Computed values

tetragonal Rh4Co3Li in P4/mmm was studied in r²SCAN, where its D_calc equals 9.69 g cm⁻³, its decomposition energy ΔE_d (compound minus competing phases) equals 18 meV/atom, its cohesive energy (E_coh) equals 4.74 eV/atom and its electronic density of states at the Fermi level N(E_F) equals 0.55 per eV per atom.
orthorhombic Fe5Sb4 in Imm2 was studied in r²SCAN, where its D_calc equals 8.13 g cm⁻³, its decomposition energy ΔE_d (compound minus competing phases) equals 113 meV/atom, its cohesive energy (E_coh) equals 3.61 eV/atom and its electronic density of states at the Fermi level N(E_F) equals 0.34 per eV per atom.